Computed values

AuSn2 (space group I4/mcm); HSE12; lowest ω_opt(Γ) (< 0 if imaginary) 21.48 cm⁻¹
Fe2CoAl (space group F-43m), (100) surface; r²SCAN; surface energy γ 2.33 J m-2
HfVInC (space group P63mc); r²SCAN; N(EF) including spin-orbit coupling 0.42 per eV per atom
cubic In2O3, complex formed by a vacancy on the oxygen sublattice and a vacancy on the oxygen sublattice; HSE06; ε(2+/4+) − Ev 1.53 eV; Ec − ε(2+/4+) 1.08 eV
Li2PdO2 (space group Immm), interstitial Pd; r²SCAN with HSE06 band edges; acceptor ionization energy (1−/0) 2.33 eV; Ec − ε(1−/0) 0.87 eV
SrTi2F11 (space group P-1); r²SCAN; m*_DOS (electrons) 23 m₀; Nc at 300 K 2.7e+21 cm^-3; separation between the lowest conduction band and the next one of the same spin 0.00 eV; hole DOS mass mdh 20 m₀; effective valence band density of states (300 K) 2.3e+21 cm^-3; spacing between the uppermost valence band and the next one of like spin 0.00 eV
rhombohedral Bi (space group R-3m), -1.6% (11-20) biaxial strain; HSE06 (remark: without LO-TO splitting); top zone-centre optical mode 116 cm⁻¹; vs experimental value: unstrained Bi (rhombohedral, R-3m): highest zone-centre phonon = 100 cm⁻¹ (inelastic neutron scattering)
Ni3Zn (space group I4/mmm); r²SCAN; V/N 11.1 Å3/atom
PtSnSe4 (space group P2/m); r²SCAN+rVV10 shifted to the HSE06 gap; static refractive index n(0) 3.67; high-frequency dielectric constant ε∞ 13.5; optical constant n at 589 nm 4.40; long-wavelength birefringence 0.210; refractive-index anisotropy at 589 nm 0.662; absorption threshold for vertical transitions at α = 1 μm⁻¹ 1.29 eV
TiTe4 (space group P4/mcc); r²SCAN+rVV10; calculated band gap 0.00 eV
Li15CuNi4(PO4)8 (space group P1); r²SCAN+U; D_calc 2.97 g cm⁻³; energy above the convex hull of competing phases 44 meV/atom
EuAl4 (space group I4/mmm); r²SCAN; m(Eu) 6.85 μ_B
Cs2KMn3F12 (space group C2/c); r²SCAN+U; nearest-neighbour bond length d(Mn–F) 1.82 Å; nearest-neighbour bond length d(K–F) 2.64 Å; nearest-neighbour bond length d(Cs–F) 2.96 Å
Cmcm CrB(021)/Pnma Co2Si(001) interface; r²SCAN+rVV10; work of separation 5.82 J m-2; minimum distance across the interface d_min 1.86 Å; work function difference (CrB minus Co2Si) 0.59 eV
SeO2 (space group P42/mbc); HSE06+BSE; Eb (lowest direct exciton) 0.954 eV; E_opt (first bright exciton) 4.389 eV; threshold energy for strong absorption (10 per micrometer) 4.222 eV; reflectivity at 589 nm 13.84 %; optical constant n at 589 nm 2.184; vs experimental value: refractive index = 1.76 (at 589 nm)
amorphous (SnO2)0.8(SiO2)0.12(WO3)0.08; r²SCAN+rVV10 (remark: a learned potential made the glass); specific heat capacity in the harmonic approximation at 500 K 0.458 J/(g K); specific heat capacity in the harmonic approximation at 600 K 0.476 J/(g K)